Computed values

hcp hafnium metal (P63/mmc, #194), +2% equibiaxial strain in (0001); r2SCAN; product of resistivity and electron mean free path in the ab plane: 14.38 10⁻¹⁶ Ω m²; out-of-plane (c-axis) ρλ product: 13.14 10⁻¹⁶ Ω m²; total energy per atom referenced to zero strain: 11.81 meV per atom; mean biaxial stress (tension positive): 4.185 GPa